formula	symmetry	functional	result
Se6TiVZr	Cm, monoclinic	r2SCAN+D3(BJ)	cell volume V (Z = 2) 417.7 Å³
In2AlI7	P1	GGA-PBEsol	cell volume V (10 atoms) 431.7 Å³; volume per atom 43.17 Å³
P3S2SnY6	C2/m, monoclinic	r²SCAN	cell volume V 565.4 Å³; number of atoms in the cell 24; volume per atom 23.56 Å³
H3Li3O3W	R3, rhombohedral	HSE	cell volume V (hexagonal axes) 302.6 Å³; number of formula units Z 3
CoNiSi4	C2/m, monoclinic	GFN1-xTB (tight binding)	cell volume V 340.0 Å³; number of atoms in the cell 24
TaNbIr10	C2/m	PET-MAD-S 1.6 (machine-learned potential)	cell volume V (24 atoms) 353.2 Å³
MgMo3S4	P-1, triclinic	r2SCAN+rVV10	cell volume V 292.0 Å³; number of atoms in the cell 16
L12 AuPd3	-	GGA-PBE	cell volume V (Z = 1) 63.86 Å³